Calculations on MnThI6 in P-31m with HSE06 hybrid DFT yield a magnitude of the largest Mn magnetic moment within atomic spheres of 4.62 μ_B.
Calculations on K2NaMnBr5 in Cmc21 with HSE06 hybrid DFT yield a magnitude of the largest Mn magnetic moment within atomic spheres of 4.46 μ_B.
With HSE06 hybrid DFT, we obtain for RbFe(HPO3)2 in P63mc a magnitude of the largest Fe magnetic moment within atomic spheres of 4.13 μ_B.
With HSE06 hybrid DFT, we obtain for CrSnF4 in C2/c a magnitude of the largest Cr magnetic moment within atomic spheres of 3.15 μ_B.